Pd12Au3Sb (P4/mmm) by r2SCAN -> hydrostatic bulk modulus 172 GPa
LiLaSe2 (R-3m) by sX-LDA -> volume 24.6 Å³/atom
intermetallic Pd₅PtCu₆ (Cmmm) by r2SCAN -> mean Bader basin volume (Pd) 15.5 Å³, mean Bader basin volume (Pt) 17.6 Å³, mean Bader basin volume (Cu) 10.7 Å³
intermetallic Ta₇Ir (Pm3̄), neutral Ta-site vacancy (V(Ta)) (12-fold site), 32-atom cell, Ta-rich by SevenNet-0 (machine-learned potential) -> defect formation energy 2.90 eV
Y₂Rh₅SiB₂ (P4/mbm) by r2SCAN -> electrons per atom (filled shells, Y 4d) 2.1, band centre from the Fermi level (filled shells, Y 4d) -3.51 eV, electrons per atom (filled shells, Rh 4d) 8.3, band centre from the Fermi level (filled shells, Rh 4d) -3.21 eV, electrons per atom (filled shells, Si 3p) 2.8, band centre from the Fermi level (filled shells, Si 3p) -3.99 eV
rock-salt CaO (Fm-3m), O 1s core level by HSE06 -> binding energy from the valence band top 525.99 eV
Cs2YScSe4 (P-3m1) by r2SCAN+rVV10 shifted to the HSE06 gap -> refractive index at long wavelengths 2.32, electronic permittivity 5.37, refractive index at 589 nm 2.47, birefringence at long wavelengths 0.082, birefringence at 589 nm 0.122, onset of direct absorption at 1 per μm 3.22 eV
C₁₅H₁₄N₂O₂ (P1̄) by r2SCAN+rVV10 -> electron mass (at 6° from the normal to the bc plane) 2.4 m_e, electron mass (at 20° from the normal to the ab plane) 4.0 m_e, electron mass (at 21° from b) 16 m_e
lanthanum yttrium bismuth telluride (La₂YBiTe₂) (Imm2), +2.4% uniaxial strain along [001] by r2SCAN -> density of states within about 0.2 eV of the Fermi level 0.555 states/eV per atom, energy relative to the unstrained cell 3.296 meV/atom, uniaxial stress, positive in tension 1.286 GPa
intermetallic LaNiZn (C2/m) by r2SCAN (remark: metallic, and in good metals electrons carry most of the heat) -> bulk over shear modulus 3.66, longitudinal sound speed 3.61 km/s, transverse sound speed 1.62 km/s, mean sound speed 1.82 km/s, Debye temperature 200 K, minimum lattice thermal conductivity 0.52 W/(m K)
cobalt iron selenide (CoFeSe₃) (C2/c) by r2SCAN+rVV10 (remark: the magnetic order is undecided) -> net moment 0.21 μB/atom
intermetallic NiCuAl₂ (Imm2), +3% biaxial strain in the (001) plane by r2SCAN -> volume 13.1 Å³/atom
intermetallic ZrPd₉Al₂ (P4/mmm) by r2SCAN -> elastic constant (C11) 232 GPa, elastic constant (C12) 154 GPa, elastic constant (C13) 160 GPa, elastic constant (C33) 225 GPa, elastic constant (C44) 99.4 GPa, elastic constant (C66) 89.0 GPa
cubic cadmium(II) telluride by HSE06 -> calculated band gap 1.57 eV; vs experimental value: band gap = 1.5 eV (bulk)
potassium lithium neptunium bromide (KLiNp₂Br₈) (P1̄) by r2SCAN+rVV10 -> mean electron mass 27.00 m_e
MgAgSb (magnesium silver antimonide) (Pnma) by r2SCAN -> reflectance (450 nm) 55 %, reflectance (550 nm) 53 %, reflectance (633 nm) 52 %, reflectance (650 nm) 51 %